DFT results

orthorhombic Ca₈Zn₆CdGa [Cmmm] by GGA-PBEsol => cell volume (Z = 2) 769.7 Å³, volume per atom 24.05 Å³